First-principles data

At the r2SCAN level, Rb2KAl3F12 (space group R-3m) shows an electric field gradient (EFG) V_zz at rubidium nuclei of -3.19 ×10²¹ V/m², an EFG asymmetry (Rb) of 0.00, an absolute value of the nuclear quadrupole coupling constant of rubidium of 10.3 MHz, a max. NQR freq. (Rb) of 5.15 MHz, an electric field gradient (EFG) V_zz at potassium nuclei of 1.95 ×10²¹ V/m² and an EFG asymmetry (K) of 0.00.

According to r2SCAN+rVV10, I4/mcm Ta2Si(101) on Immm Li2PdO2(011) (remark: this method failed a lab check: work of separation) has an ideal work of separation of 3.12 J m-2.

According to r2SCAN, Pd5In2Sb (space group I4/mmm) has a resistivity–mean free path product along the worst axis of 15.3 ×10⁻¹⁶ Ω m².

At the r2SCAN+U and HSE06 level, SnMoO4 (space group Cmmm) shows a centre of the most intense infrared absorption band of 453 cm⁻¹, an intensity of the strongest IR band of 2160 km/mol, a total IR intensity of 6515 km/mol and a frequency of the highest polar LO mode of 767 cm⁻¹.